DFT results

r²SCAN+rVV10 predicts that Y2Te3 (space group R-3m) has a unit cell volume (hexagonal axes) of 518.5 Å³ and a number of atoms in the cell of 15.